DFT results

MgTaN₂ [No. 141] / PBEsol / unit cell volume: 161.2 Å³ / number of formula units Z: 4
PbV₂SnO₆ [No. 225] / PBEsol / unit cell volume (40 atoms): 451.8 Å³ / volume per atom: 11.29 Å³